Calculations on Th2N2Se (space group P-3m1) (temperature: 300) with Boltzmann equation in r2SCAN yield a directionally averaged lattice thermal conductivity κ_L at 300 K from the r2SCAN phonon BTE of 15.37 W/m-K, a smallest principal value of the lattice thermal conductivity tensor at 300 K calculated with the r²SCAN functional of 7.96 W/m-K, a ratio of the largest to the smallest principal lattice thermal conductivity at 300 K calculated with r2SCAN of 2.4, a mean fractional phonon linewidth ⟨Γ/ω⟩ at T = 300 K from r²SCAN of 0.7 % and a fractional contribution of intermode tunnelling to κ_ph at T = 300 K from the phonon Boltzmann equation in r2SCAN of 0.0 %.
Calculations on CaSc2S4 (space group Pnma) (temperature: 300) with Boltzmann equation in r2SCAN yield a directionally averaged lattice thermal conductivity κ_L at 300 K from the r2SCAN phonon BTE of 4.84 W/m-K, a smallest principal value of the lattice thermal conductivity tensor at 300 K calculated with the r²SCAN functional of 3.19 W/m-K, a ratio of the largest to the smallest principal lattice thermal conductivity at 300 K calculated with r2SCAN of 2.3, a mean fractional phonon linewidth ⟨Γ/ω⟩ at T = 300 K from r²SCAN of 1.2 % and a fractional contribution of intermode tunnelling to κ_ph at T = 300 K from the phonon Boltzmann equation in r2SCAN of 8 %.
Calculations on ZrBrCl (space group P-3m1) (temperature: 300) with Boltzmann equation in r2SCAN+rVV10 yield a directionally averaged lattice thermal conductivity κ_L at 300 K from the r2SCAN phonon BTE of 17.44 W/m-K.
With Boltzmann equation in r2SCAN+rVV10, we obtain for RbPdTlAs2 (space group Cmcm) (temperature: 300) a directionally averaged lattice thermal conductivity κ_L at 300 K from the r2SCAN phonon BTE of 0.41 W/m-K, a κ_lat along the lowest-conductivity axis (T = 300 K, BTE, r²SCAN) of 0.35 W/m-K and a r2SCAN Boltzmann-transport lattice thermal conductivity anisotropy (highest/lowest direction) at 300 K of 1.49.
Calculations on SrUO4 (strontium uranate) (space group Cmmm) (temperature: 300) with Boltzmann equation in r2SCAN yield a directionally averaged lattice thermal conductivity κ_L at 300 K from the r2SCAN phonon BTE of 7.17 W/m-K and a fractional contribution of intermode tunnelling to κ_ph at T = 300 K from the phonon Boltzmann equation in r2SCAN of 3 %.
With Boltzmann equation in r2SCAN, we obtain for AlZrF7 (space group Cmme) (temperature: 300) a directionally averaged lattice thermal conductivity κ_L at 300 K from the r2SCAN phonon BTE of 5.89 W/m-K.
Calculations on NbOI2 (niobium oxide diiodide) (space group Pmn21) (temperature: 300) with Boltzmann equation in r2SCAN+D4 yield a directionally averaged lattice thermal conductivity κ_L at 300 K from the r2SCAN phonon BTE of 10.20 W/m-K.
Calculations on Nb3SbS6 (space group Cm) (temperature: 300) with Boltzmann equation in r2SCAN yield a directionally averaged lattice thermal conductivity κ_L at 300 K from the r2SCAN phonon BTE of 7.46 W/m-K and a fractional contribution of intermode tunnelling to κ_ph at T = 300 K from the phonon Boltzmann equation in r2SCAN of 2 %.
With Boltzmann equation in r2SCAN+D4, we obtain for LuSCl (space group Pmmn) (temperature: 300) a directionally averaged lattice thermal conductivity κ_L at 300 K from the r2SCAN phonon BTE of 6.76 W/m-K, a κ_lat along the lowest-conductivity axis (T = 300 K, BTE, r²SCAN) of 0.82 W/m-K, a r2SCAN Boltzmann-transport lattice thermal conductivity anisotropy (highest/lowest direction) at 300 K of 13.71, a mean relative spectral width of the phonon modes at 300 K from Boltzmann transport theory at the r²SCAN level of 1.4 % and a fractional contribution of intermode tunnelling to κ_ph at T = 300 K from the phonon Boltzmann equation in r2SCAN of 1 %.
Calculations on CaPbO3 (calcium metaplumbate) (space group Cmcm) (temperature: 300) with Boltzmann equation in r2SCAN yield a directionally averaged lattice thermal conductivity κ_L at 300 K from the r2SCAN phonon BTE of 6.05 W/m-K.
With Boltzmann equation in r2SCAN, we obtain for CeTh2O6 (space group Immm) a directionally averaged lattice thermal conductivity κ_L at 300 K from the r2SCAN phonon BTE of 9.79 W/m-K.
With Boltzmann equation in r2SCAN, we obtain for Sr2UN3Cl (space group P63/mmc) (temperature: 300) a directionally averaged lattice thermal conductivity κ_L at 300 K from the r2SCAN phonon BTE of 4.97 W/m-K, a smallest principal value of the lattice thermal conductivity tensor at 300 K calculated with the r²SCAN functional of 1.98 W/m-K, a ratio of the largest to the smallest principal lattice thermal conductivity at 300 K calculated with r2SCAN of 3.3, a mean fractional phonon linewidth ⟨Γ/ω⟩ at T = 300 K from r²SCAN of 1.7 % and a fractional contribution of intermode tunnelling to κ_ph at T = 300 K from the phonon Boltzmann equation in r2SCAN of 3 %.